Sr5Te4Se in I4/mmm, tetragonal was studied in r²SCAN + SOC, where its undoped carriers of each sign (900 K) equals 5.5e+14 per cm³.